Computed values

- Nb2VW (Fm-3m): r2SCAN meta-GGA Fermi-level density of states g(E_F) in the presence of SOC 0.94 per eV per atom, cohesive energy with SOC 6.23 eV atom⁻¹
- HfNb2Ge (Cmcm): r2SCAN meta-GGA Fermi-level density of states g(E_F) in the presence of SOC 0.55 per eV per atom
- CrPt6Cu5 (Immm): r2SCAN meta-GGA Fermi-level density of states g(E_F) in the presence of SOC 0.62 per eV per atom, cohesive energy with SOC 4.70 eV atom⁻¹
- MgCuAu4 (C2/m): r2SCAN meta-GGA Fermi-level density of states g(E_F) in the presence of SOC 0.29 per eV per atom
- Nb5Bi4 (I4/m): r2SCAN meta-GGA Fermi-level density of states g(E_F) in the presence of SOC 0.50 per eV per atom
- ScHf2B6 (P6/mmm): r2SCAN meta-GGA Fermi-level density of states g(E_F) in the presence of SOC 0.16 per eV per atom, cohesive energy with SOC 6.95 eV atom⁻¹
- Mg6Ir (Cmcm): r2SCAN meta-GGA Fermi-level density of states g(E_F) in the presence of SOC 0.45 per eV per atom, cohesive energy with SOC 2.56 eV atom⁻¹
- Sc5RuIr4 (P4/mmm): r2SCAN meta-GGA Fermi-level density of states g(E_F) in the presence of SOC 0.20 per eV per atom, cohesive energy with SOC 6.19 eV atom⁻¹
- Sr2CoIrSi2 (P-4m2): r2SCAN+rVV10 Fermi-level density of states g(E_F) in the presence of SOC 0.47 per eV per atom
- Eu2YbTaO6 (C2/m): r2SCAN meta-GGA Fermi-level density of states g(E_F) in the presence of SOC 1.45 per eV per atom
- YTiSn (P4/nmm): r2SCAN meta-GGA Fermi-level density of states g(E_F) in the presence of SOC 0.40 per eV per atom
- MgZrIrPt (F-43m): r2SCAN meta-GGA Fermi-level density of states g(E_F) in the presence of SOC 0.49 per eV per atom, cohesive energy with SOC 5.58 eV atom⁻¹